Calculated properties

At the r2SCAN level, YCo<sub>2</sub>NiGa<sub>4</sub> (No. 166) shows a unit cell volume (hexagonal axes) of 362.6 Å³, a number of formula units Z of 3 and a volume per atom of 15.11 Å³. According to r2SCAN, OsPdSb (No. 216) has a unit-cell volume of 223.5 Å³ and a number of atoms in the cell of 12. At the HSE06 level, Cs<sub>2</sub>K<sub>2</sub>Mg<sub>4</sub>SbAs<sub>3</sub> (No. 107) shows a volume of the unit cell of 746.1 Å³, a number of atoms in the cell of 24 and a volume per atom of 31.09 Å³. At the r2SCAN level, Y<sub>3</sub>Pt<sub>2</sub>Si<sub>3</sub> (No. 63) shows a unit cell volume of 626.6 Å³ and a number of atoms in the cell of 32. According to PBE, HfZr2CN2 (Imm2) has a volume of the unit cell (12 atoms) of 147.7 Å³ and a volume per atom of 12.31 Å³. At the SevenNet-0 (machine-learned potential) level, LiAcFeH<sub>6</sub> (No. 156) shows a unit-cell volume (9 atoms) of 91.16 Å³. According to r2SCAN+rVV10, La2SiP (Cmcm) has a unit cell volume of 433.4 Å³ and a number of formula units Z of 4. According to PBE, BaTi<sub>2</sub>SnS<sub>6</sub> (No. 123) has a unit cell volume (10 atoms) of 219.9 Å³.